DFT results

With r2SCAN+U, we obtain for SrAmVO4 (space group I4mm) an Am-site μ_spin magnitude (incl. SOC) of 5.47 μB, a V-site μ_spin magnitude (incl. SOC) of 1.29 μB and a total spin magnetization with SOC of 7.84 μB per formula unit.